Computed values

[DFT-r2SCAN] trihafnium tetranitride (space group Pnma): electron mass (along b) = 0.34 m_e, electron mass (along c) = 0.98 m_e, electron mass (along a) = 1.7 m_e
[DFT-r2SCAN] NaCr2CmO8 (space group I-4m2): electron mass (in the ab plane) = 1.3 m_e, electron mass (along c) = 1.3 m_e
[r2SCAN+rVV10] C12H17NO4 (space group C2/c): electron mass (normal to the ab plane) = 4.0 m_e, electron mass (along b) = 14 m_e
[DFT-r2SCAN] Cs3TlF6 (space group I4/mmm): electron mass (in the ab plane) = 0.68 m_e, electron mass (along c) = 0.74 m_e
[r2SCAN+rVV10] Tl2ReBr2Cl4 (space group I4/mmm): electron mass (in the ab plane) = 1.5 m_e, electron mass (along c) = 7.7 m_e
[DFT-r2SCAN] calcium tellurite (space group Pnma): electron mass (along b) = 0.85 m_e, electron mass (along a) = 1.4 m_e, electron mass (along c) = 4.6 m_e
[r2SCAN+rVV10] HgRuBr6 (space group C2/m): electron mass (at 5° from [101]) = 4.0 m_e, electron mass (at 6° from [10−1]) = 7.5 m_e, electron mass (along b) = 9.0 m_e
[r2SCAN+rVV10] SrAu2Se2 (space group I41/amd): electron mass (in the ab plane) = 0.60 m_e, electron mass (along c) = 0.25 m_e